Computed values

HISS run on GaNiPtPd [P4/nmm, no. 129] finished: unit cell volume = 107.2 Å³, number of formula units Z = 2
DFT (LDA) run on Al₃W [P4/mmm, no. 123] finished: unit cell volume = 60.90 Å³, number of atoms in the cell = 4
DFT (r2SCAN) run on NiPt₂CoFe₆ [P4mm, no. 99] finished: unit cell volume (Z = 1) = 124.9 Å³, volume per atom = 12.49 Å³
DFT-PBEsol run on Zn₅BeLi₁₈P₃ [P31m, no. 157] finished: unit cell volume (Z = 1) = 361.5 Å³